First-principles data

| Formula | Space group | Theory | Remark | Result |
|---|---|---|---|---|
| SrGa2 | P6/mmm | DFT (PBEsol) | - | volume of the conventional unit cell 74.96 Å³; number of formula units Z 1 |
| ScMgGeAs | Cmcm | r2SCAN meta-GGA | - | volume of the conventional unit cell (16 atoms) 333.6 Å³ |
| SrCa2CdO4 | Cmmm | r2SCAN meta-GGA | - | volume of the conventional unit cell (16 atoms) 229.9 Å³ |
| CuAg4 | Immm | DFT (PBEsol) | - | volume of the conventional unit cell (10 atoms) 156.6 Å³ |
| TlGeAsO6 | P321 | r²SCAN+rVV10 | - | volume of the conventional unit cell (27 atoms) 289.4 Å³ |
| Sr2AgSn | C2 | MACE-MPA-0 (machine-learned potential) | doubtful: it relaxed to a cell whose proportions differ from the given one's by over 8% | volume of the conventional unit cell (Z = 2) 274.0 Å³ |
| Ba3NiO4 | I4/mmm | r²SCAN+rVV10 | - | volume of the conventional unit cell (Z = 2) 272.2 Å³ |
| CuSn4 | I4/mmm | DFT (PBEsol) | - | volume of the conventional unit cell 234.3 Å³; number of formula units Z 2; volume per atom 23.43 Å³ |